Li3MnCl6 (P21/c) | r²SCAN+U | Mn–Cl nearest-neighbor distance: 2.29 Å | Li–Cl nearest-neighbor distance: 2.40 Å
ThGeS (I4/mmm) | r²SCAN with spin–orbit coupling (remark: The undoped crystal's own electrons and holes change the coefficient by 10 μV/K or more up to 10²¹ per cm³ at 300 K, up to 10²¹ at 600 K and up to 10²¹ at 900 K, and the second set's often at heavier doping and lower temperature too. Those values hang on the overlap, and on giving electrons and holes the same relaxation time. r2SCAN can close a real gap. HSE06 gives these bands no gap) | intrinsic electrical conductivity in the a direction divided by the relaxation time at 300 K: 550 ×10¹⁸ per Ω m s | intrinsic electrical conductivity in the a direction divided by the relaxation time at 600 K: 510 ×10¹⁸ per Ω m s | intrinsic electrical conductivity in the a direction divided by the relaxation time at 900 K: 490 ×10¹⁸ per Ω m s | σ_cc/τ at zero doping and T = 300 K: 33 ×10¹⁸ per Ω m s | σ_cc/τ at zero doping and T = 600 K: 32 ×10¹⁸ per Ω m s | σ_cc/τ at zero doping and T = 900 K: 31 ×10¹⁸ per Ω m s
SnGeSe2 (Pmc21), at 300 K | r²SCAN+rVV10 | κ-weighted median phonon group velocity for transport along the most conductive direction: 1.2 km/s | median relaxation time of heat-carrying phonons along the highest-κ direction: 8.1 ps
CaRhSn (P-62m) | DFT-r2SCAN | electric field gradient (EFG) V_zz at calcium nuclei: -1.13 ×10²¹ V/m² | Ca quadrupolar asymmetry parameter η_Q: 0.51 | Ca quadrupolar coupling constant C_Q (absolute value): 1.12 MHz | highest-frequency Ca NQR line: 0.233 MHz | electric field gradient (EFG) V_zz at tin nuclei: -8.23 ×10²¹ V/m² | Sn quadrupolar asymmetry parameter η_Q: 0.02